First-principles data

We ran DFT-r2SCAN on Mg2Pt3Si5 (Cmc21, No. 36) and found that its cell volume is 628.0 Å³ and its number of formula units Z is 4. We ran SevenNet-0 (machine-learned potential) on α-Ti (P63/mmc) and found that its cell volume V (2 atoms) is 34.82 Å³ and its volume per atom is 17.41 Å³. When CoFe (Pm-3m, No. 221) is calculated with DFT-PBE, the unit-cell volume is 23.27 Å³ and the number of formula units Z is 1. We ran GFN1-xTB (tight binding) on hexagonal diamond Si (P63/mmc) and found that its unit cell volume (4 atoms) is 88.09 Å³. When BaCaCdP2 (Cmc21) is calculated with DFT-PBEsol, the volume of the conventional unit cell (20 atoms) is 511.6 Å³. When M'-type lutetium orthotantalate is calculated with MACE-MPA-0+D3(BJ) (machine-learned potential), the volume of the unit cell is 141.5 Å³ and the number of formula units Z is 2. We ran PBE+U on RbNa2FeO3 (Pnma, No. 62) and found that its cell volume V is 446.9 Å³ and its number of formula units Z is 4. When Lu2VBiO8 (I-4, No. 82) is calculated with DFT-r2SCAN, the unit cell volume is 290.3 Å³, the number of atoms in the cell is 24 and the volume per atom is 12.10 Å³.